r2SCAN gives Mg2ZrTiIr2Zn2 (P-4m2) a theoretical density of 9.139 g/cm3, an average nearest-neighbour interatomic distance of 2.712 Å, a cell parameter a of 4.470 Å, a unit-cell parameter c of 6.391 Å and an average distance from the Zr site to its 8 nearest neighbors of 2.812 Å. r2SCAN predicts that CdMgTe2 (P4/mmm) has a theoretical density of 5.944 g/cm3, an average nearest-neighbour interatomic distance of 3.013 Å, a cell parameter a of 4.261 Å, a unit-cell parameter c of 6.031 Å and an average distance from the Te site to its 6 nearest neighbors of 3.014 Å.